First-principles data

Within PET-OMAD-S (machine-learned potential), Hg₂MgN₂ (P3̄m1, no. 164) is found to have a cell volume V of 69.42 Å³ and a number of atoms in the cell of 5.
Within r2SCAN, Au₆Cu₂Zn (P4₂/mnm, no. 136) is found to have a unit cell volume (Z = 2) of 284.4 Å³ and a volume per atom of 15.80 Å³.
NbNi₂Rh (P4/mmm, no. 123) was studied in PBEsol, where its unit-cell volume equals 50.94 Å³ and its number of formula units Z equals 1.
AuTa₂ (P4₂/mnm, no. 136) was studied in r2SCAN, where its unit cell volume equals 525.9 Å³ and its number of atoms in the cell equals 30.
Within r2SCAN, Ta4Pd (I4/m) is found to have a unit cell volume of 174.3 Å³ and a number of formula units Z of 2.
Dy₂RhSi₃ (P6₃/mmc, no. 194) was studied in r2SCAN, where its volume of the unit cell (24 atoms) equals 452.4 Å³.
Within SCAN, AuLi₃ (Fm3̄m, no. 225) is found to have a volume of the unit cell (Z = 4) of 233.8 Å³.
Within PBEsol, F₆FeK (R3̄m, no. 166) is found to have a conventional cell volume (hexagonal axes) of 343.7 Å³, a number of atoms in the cell of 24 and a volume per atom of 14.32 Å³.
Within BEEF-vdW, Au₆GeIn (I4/mmm, no. 139) is found to have a unit cell volume (Z = 2) of 313.0 Å³ and a volume per atom of 19.56 Å³.
Within r2SCAN, AlC (P6₃/mmc, no. 194) is found to have a conventional cell volume of 45.36 Å³ and a number of atoms in the cell of 4.
Ga₅Pb₃ (C222, no. 21) was studied in r2SCAN, where its unit cell volume equals 384.0 Å³ and its number of formula units Z equals 2.
BaPb₄STe₄ (Immm, no. 71) was studied in HSE06, where its unit-cell volume equals 687.9 Å³ and its number of atoms in the cell equals 20.
Within PET-OMat-S (machine-learned potential), Bi₂GaIn (P3m1, no. 156) is found to have a unit cell volume of 148.6 Å³ and a number of formula units Z of 1.
Within r2SCAN, anti-NiAs-type NNb is found to have a cell volume V of 42.62 Å³ and a number of atoms in the cell of 4.
Within r2SCAN, NSb₂Ti₄ (Pbam, no. 55) is found to have a cell volume (Z = 2) of 236.3 Å³.
Within r2SCAN, Ag₈Cu₈Ge₇Hg₈MnS₃₂ (I4̄, no. 82) is found to have a conventional cell volume (Z = 2) of 2742 Å³ and a volume per atom of 21.42 Å³.
GeHf₂O₈Sn (Cmm2, no. 35) was studied in PET-OMat-S (machine-learned potential), where its volume of the conventional unit cell equals 286.4 Å³ and its number of atoms in the cell equals 24.
Within PBE, Ni (Fm3̄m, no. 225) is found to have a unit cell volume (4 atoms) of 43.58 Å³.
Al3PAs2 (Cm) was studied in PET-OMAD-S (machine-learned potential), where its unit cell volume (24 atoms) equals 528.7 Å³.
Within r2SCAN, Mg₂NiZr (P4mm, no. 99) is found to have a conventional cell volume (Z = 1) of 75.56 Å³.
KSbSe2 (P-1) was studied in r²SCAN-L, where its unit cell volume (Z = 4) equals 501.6 Å³.
ScVCrGa (F-43m) was studied in r2SCAN, where its unit cell volume (Z = 4) equals 264.5 Å³.
Within r²SCAN+rVV10, BaBiPo₈ (R3̄m, no. 166) is found to have a unit cell volume (hexagonal axes, 30 atoms) of 1152 Å³.
Within rVV10, CaCdC2O6 (R-3) is found to have a cell volume V (hexagonal axes, Z = 3) of 363.4 Å³.